Simulation summary

Task: estimate the r2SCAN result for rhombohedral LaInO3 (R-3c, rhombohedral).
Answer: NN In–O separation 2.15 Å and NN La–O separation 2.34 Å

Q: What does r2SCAN give for orthorhombic Sc5Bi3 (Pnma, orthorhombic)?
A: The NN Sc–Bi separation is 2.93 Å.

Q: What does r2SCAN give for orthorhombic Pt5Cu2Si (Pbam, orthorhombic)?
A: The NN Pt–Si separation is 2.43 Å and the NN Pt–Cu separation is 2.60 Å.

Task: estimate the r2SCAN result for cubic Tl2Pd2O7 (Fd-3m, cubic).
Answer: NN Pd–O separation 1.99 Å and NN Tl–O separation 2.19 Å

Task: estimate the r2SCAN result for hexagonal InTaS2 (P63/mmc, hexagonal).
Answer: NN Ta–S separation 2.46 Å and NN In–S separation 2.85 Å

Task: estimate the r2SCAN result for orthorhombic RbNa2Pu2O7 (Cmcm, orthorhombic).
Answer: NN Pu–O separation 1.90 Å, NN Na–O separation 2.24 Å and NN Rb–O separation 3.05 Å

Q: What does r2SCAN give for cubic NiAu2Zn (Fm-3m, cubic)?
A: The NN Au–Zn separation is 2.67 Å and the NN Ni–Au separation is 2.67 Å.

Q: What does r2SCAN give for orthorhombic Rb6PtSn (Amm2, orthorhombic)?
A: The NN Pt–Sn separation is 2.59 Å, the NN Rb–Pt separation is 3.38 Å, the NN Rb–Sn separation is 3.78 Å and the Rb–Rb nearest-neighbor distance is 3.99 Å.

Task: estimate the r2SCAN result for Sr2CaPd4In3 (P-4m2).
Answer: NN Pd–In separation 2.67 Å, NN Ca–Pd separation 2.83 Å and NN Sr–Pd separation 3.42 Å

Q: What does r2SCAN give for Y3Ir8In (R3m)?
A: The Ir–Ir nearest-neighbor distance is 2.65 Å, the NN Y–Ir separation is 3.05 Å and the NN Ir–In separation is 3.07 Å.

Task: estimate the r2SCAN result for monoclinic Mg2Pd5Au5 (C2/m, monoclinic).
Answer: NN Mg–Pd separation 2.79 Å and NN Pd–Au separation 2.79 Å

Task: estimate the r2SCAN+rVV10 result for orthorhombic Lu(SH)S (Cmc21, orthorhombic).
Answer: NN H–S separation 1.35 Å and NN Lu–S separation 2.64 Å

Q: What does r2SCAN give for tetragonal La2TiZnAs2O2 (P-4m2, tetragonal)?
A: The NN La–O separation is 2.38 Å, the NN Ti–As separation is 2.57 Å and the NN Zn–As separation is 2.57 Å.

Task: estimate the r2SCAN result for Y5ScIn3 (P-62m).
Answer: Sc–Sc nearest-neighbor distance 3.01 Å, NN Y–In separation 3.07 Å and Y–Y nearest-neighbor distance 3.21 Å

Q: What does r2SCAN give for LaAuZn3 (I4mm)?
A: The Zn–Zn nearest-neighbor distance is 2.53 Å, the NN Au–Zn separation is 2.57 Å and the NN La–Au separation is 3.30 Å.

Task: estimate the r2SCAN+rVV10 result for CsRbBeBr4 (P21/m).
Answer: NN Be–Br separation 2.18 Å, NN Rb–Br separation 3.36 Å and NN Cs–Br separation 3.66 Å

Q: What does r2SCAN give for MgTi2CrIr2Al2 (P-4m2)?
A: The NN Ti–Cr separation is 2.63 Å, the NN Ti–Ir separation is 2.63 Å, the NN Cr–Al separation is 2.64 Å, the NN Ir–Al separation is 2.64 Å and the NN Mg–Al separation is 2.68 Å.

Task: estimate the r2SCAN+U result for rhombohedral CaFeTi(PO4)3 (R3c, rhombohedral).
Answer: NN P–O separation 1.51 Å, NN Ti–O separation 1.89 Å, NN Fe–O separation 1.93 Å and NN Ca–O separation 2.36 Å

Task: estimate the r2SCAN result for Rh2NiSn (I4/mmm).
Answer: NN Rh–Ni separation 2.68 Å and NN Rh–Sn separation 2.68 Å

Q: What does r2SCAN+U give for SrMn(PO4)2 (P-1)?
A: The NN P–O separation is 1.49 Å, the NN Mn–O separation is 1.82 Å and the NN Sr–O separation is 2.39 Å.

Task: estimate the r2SCAN result for cubic ZrTiFe4 (F-43m, cubic).
Answer: Fe–Fe nearest-neighbor distance 2.46 Å, NN Ti–Fe separation 2.89 Å and NN Zr–Fe separation 2.89 Å

Q: What does r2SCAN+rVV10 give for RbTlGeSeS2 (C2/m)?
A: The NN Ge–S separation is 2.18 Å, the NN Ge–Se separation is 2.30 Å, the NN Tl–S separation is 2.98 Å and the NN Rb–S separation is 3.37 Å.

Task: estimate the r2SCAN+rVV10 result for orthorhombic Rb2Ag2TiSe4 (C222, orthorhombic).
Answer: NN Ti–Se separation 2.43 Å, NN Ag–Se separation 2.63 Å and NN Rb–Se separation 3.49 Å

Task: estimate the r2SCAN+rVV10 result for orthorhombic Ba2GaBi3 (Pmm2, orthorhombic).
Answer: NN Ga–Bi separation 2.79 Å, Bi–Bi nearest-neighbor distance 3.13 Å and NN Ba–Bi separation 3.66 Å